| compound | symmetry | case | method | remark | result |
|---|---|---|---|---|---|
| Pd4AuSb | C2/m, monoclinic | - | r²SCAN | - | real part of the dielectric function at 633 nm -8.8; ε_2 at 633 nm 16 |
| PbCd5S4Se2 | P3m1 | - | TPSS | doubtful: it includes the strain energy of another functional's geometry | formation energy per atom -0.55 eV atom⁻¹ |
| Mg2Se3O8 | C2/c, monoclinic | - | r²SCAN | - | elastic constant C46 -3.1 GPa |
| Ti2Pd6Au | C2/m, monoclinic | - | r²SCAN | - | mean imaginary dielectric constant ε₂ due to interband transitions at wavelengths of 800 to 2500 nm 38 |
| V2MoZn | Cmmm, orthorhombic | - | r²SCAN | With all its spins parallel, the crystal lies 34 meV per spin above this order in r2SCAN, which is far less than in the model. So its spins don't follow the model, and none of these values can be relied on | Weiss temperature -743 K |
| perovskite gadolinium indate | - | neutral indium on the gadolinium site, 40-atom cell | LC-ωPBE | - | calculated largest eigenvalue gap in the neighborhood of the Fermi level 8.986 eV; calculated E_gap (HOMO-LUMO) 8.986 eV; net spin magnetisation per cell 49 Bohr magnetons; maximum local spin moment 6.909 Bohr magnetons |
| C4H13Cl2N5O2 | C2/c, monoclinic | - | r2SCAN+rVV10 | - | mean C Bader volume 7.3 Å3; mean H Bader volume 2.8 Å3; mean O Bader volume 18.9 Å3; mean N Bader volume 15.4 Å3; mean Cl Bader volume 34.5 Å3 |
| Ho3Rh9Sn3Si2 | P-62m, hexagonal | - | r²SCAN | - | superconducting transition temperature for μ* = 0.10 without 4f moments 0.00 K; superconducting transition temperature for μ* = 0.16 without 4f moments 0.00 K |